Simulation summary

Compound; Space group; System; Functional; Remark; Result
NiSO4·H2O; C2/c; -; AM05; -; "C33 96.4 GPa; C44 36.1 GPa; C66 32.8 GPa"
tetragonal ZnPt4Sc3; No. 123; -; r2SCAN; -; "n(Sc 3d) per atom summed over filled states 1.8; occupied Sc 3d band center relative to the Fermi level -3.15 eV; n(Pt 5d) per atom summed over filled states 9.1; occupied Pt 5d band center relative to the Fermi level -3.84 eV; n(Zn 3d) per atom summed over filled states 10; occupied Zn 3d band center relative to the Fermi level -7.75 eV"
Ba4Au2Zn; Cm; -; r2SCAN; -; DOS(E_F) (with SOC) 0.77 per eV per atom
V3ZrS3Se5; Cm; -; rev-vdW-DF2; -; average volume per atom 19.9 Å^3/atom
LaNi2Ga2; I4/mmm; -; r2SCAN; -; "C_abs/V of a small sphere in water (400–700 nm) 23 μm²/μm³; C_abs/V of a small sphere in water (700–1350 nm) 7.6 μm²/μm³"
B0.946Al0.054N; No. 194; randomly mixed alloy; r2SCAN+rVV10; The cell didn't keep the structure that is given, since its atoms moved up to 1.0 Å from their sites, so its values are those of a distorted form; "mixing energy 61.5 meV atom⁻¹; interaction parameter of mixing Ω_mix 2.425 eV per shared site; theoretical density 2.37 g/cm³; excess volume over the linear Vegard interpolation between end members 0.4 %"
triclinic FeBaH2P3O11; No. 1; -; r2SCAN+U shifted to the HSE06 gap; -; "direct-transition absorption onset at α = 1 × 10⁴ cm⁻¹ 3.96 eV; calculated offset of the absorption onset above the band gap 0.01 eV; direct-transition absorption onset at α = 10 × 10⁴ cm⁻¹ 4.35 eV; direct-transition absorption coefficient α(589 nm) 0.00 per μm; limiting efficiency of a 0.5-micrometre-thick solar cell based on the direct absorption spectrum 0.0 %"
trigonal Ga2Ir2Si; No. 164; -; r2SCAN; -; "mean Ir Bader volume 20.3 Å3; mean Ga Bader volume 12.7 Å3; mean Si Bader volume 9.8 Å3"
tetragonal InCuIr2B; No. 123; -; r2SCAN; -; "Ir 5d partial density of states at the Fermi level per eV per Ir atom 0.23; Cu 3d partial density of states at the Fermi level per eV per Cu atom 0.072; In 5s partial density of states at the Fermi level per eV per In atom 0.023; In 5p partial density of states at the Fermi level per eV per In atom 0.15; B 2p partial density of states at the Fermi level per eV per B atom 0.10"
orthorhombic Au2AgY; No. 59; -; r2SCAN; -; "C_abs/V of a small sphere in water (400–700 nm) 30 μm²/μm³; C_abs/V of a small sphere in water (700–1350 nm) 4.1 μm²/μm³"
monoclinic HfCr2Li3S6; No. 12; -; r2SCAN; -; "ħω_p 1.16 eV; root-mean-square Fermi velocity 1.38 ×10⁵ m/s; ρ_0λ product 54.7 ×10⁻¹⁶ Ω m²; smallest principal plasma frequency 0.70 eV; plasma frequency along the direction where it is highest 1.36 eV; resistivity–mean free path product along the best axis 42.2 ×10⁻¹⁶ Ω m²"
Si3N4; P63/m; O migration by the interstitial mechanism, β-phase, charge -2; HSE06; -; E_m along [0 0 1] 0.57 eV
cubic Bi2Pt3S2; No. 199; -; r2SCAN; -; K_0 82 GPa
hexagonal Sc3AuN2; No. 194; -; r2SCAN; -; "imaginary dielectric function ε_2 (interband only) at 0.5 eV 36; imaginary dielectric function ε_2 (interband only) at 0.75 eV 28; imaginary dielectric function ε_2 (interband only) at 1 eV 25; imaginary dielectric function ε_2 (interband only) at 1.25 eV 20; imaginary dielectric function ε_2 (interband only) at 1.5 eV 16; imaginary dielectric function ε_2 (interband only) at 2 eV 9.5"
CdFe2AsO4; C2/c; -; r2SCAN+U; -; splitting between the top valence band and the next same-spin band 0.76 eV
tetragonal VNb4Ge3; No. 140; -; r2SCAN; -; calculated band-gap energy 0.00 eV
tetragonal AgPd2Cr; No. 123; -; r2SCAN; -; magnetic moment per atom 0.00 μ_B/atom
Nb2MoCr; P4/mmm; -; r2SCAN; -; magnetic moment per atom 0.00 μ_B/atom
2H-SnS2; P-3m1; Fe on Sn's site, in the growth that favours it most; r2SCAN+rVV10 with HSE06 band edges; further charges may be stable; "E_f(q = +4, E_F = E_VBM) -0.20 eV; E_f(q = +3, E_F = E_VBM) 0.25 eV; E_f(q = +2, E_F = E_VBM) 0.46 eV; E_f(q = +1, E_F = E_VBM) 0.67 eV; E_f(q = 0, E_F = E_VBM) 1.22 eV; E_f(q = -1, E_F = E_VBM) 2.57 eV"
hexagonal OsNd6Te2; No. 189; -; r2SCAN+rVV10; -; K_0 60 GPa
NbW3Al4; Pm; -; MACE-MPA-0 (machine-learned potential); -; K_0 183 GPa
monoclinic BiZnSr2N; No. 11; -; r2SCAN+rVV10 shifted to the HSE06 gap; -; "direct-transition absorption coefficient α(589 nm) 10 per μm; limiting efficiency of a 0.5-micrometre-thick solar cell based on the direct absorption spectrum 20.4 %"
monoclinic Fe2BaGeN2; No. 11; -; r2SCAN; -; "n(Ge 4p) per atom summed over filled states 3.0; occupied Ge 4p band center relative to the Fermi level -2.37 eV; n(N 2p) per atom summed over filled states 4.1; occupied N 2p band center relative to the Fermi level -4.00 eV"
tetragonal MgY4Te5; No. 87; -; r2SCAN+rVV10; -; "T_vis of a 10 nm film 77 %; hyperbolic spectral bandwidth Δ(ħω) 0.00 eV; mean interband ε″ (800–2500 nm) 17"